compound, space group, method, long-time d-shell moment in the paramagnet (maximum over sites) [Bohr magnetons], instantaneous d-shell moment (maximum over sites) [Bohr magnetons]
Rh5Ir5Mn2, Pmmm, PBEsol+DMFT, 2.714, 3.150